First-principles data

* PtRu [P4/nmm, no. 129]: PBEsol volume of the unit cell (Z = 2) 56.67 Å³
* AlNbTiC [P$\bar{6}$m2, no. 187]: PBE unit cell volume (Z = 2) 113.9 Å³
* Pd$_{3}$Se$_{4}$ [C2/m, no. 12]: PET-MAD-S 1.6 (machine-learned potential) cell volume V (14 atoms) 276.9 Å³
* Lu$_{2}$PrMg$_{5}$ [I4/mmm, no. 139]: mBEEF unit cell volume 410.4 Å³, number of atoms in the cell 16, volume per atom 25.65 Å³